DFT results

## LiNiCr(PO$_{4}$)$_{2}$ (space group Cm), temperature: 300
Boltzmann equation in r2SCAN+U results
remark: without scattering by spins
mean lattice thermal conductivity in r2SCAN+U at 300 K: 9.60 W/(m K)
lattice thermal conductivity in its worst direction at 300 K by the Boltzmann equation in r2SCAN+U: 7.00 W/(m K)
ratio of the best direction's lattice thermal conductivity to the worst's at 300 K by the Boltzmann equation in r2SCAN+U: 1.59

## K$_{2}$Cu$_{2}$(SeO$_{3}$)$_{3}$ (space group C2/m), temperature: 300
Boltzmann equation in r2SCAN+U results
remark: without scattering by spins
mean lattice thermal conductivity in r2SCAN+U at 300 K: 1.44 W/(m K)
lattice thermal conductivity in its worst direction at 300 K by the Boltzmann equation in r2SCAN+U: 0.69 W/(m K)
ratio of the best direction's lattice thermal conductivity to the worst's at 300 K by the Boltzmann equation in r2SCAN+U: 3.82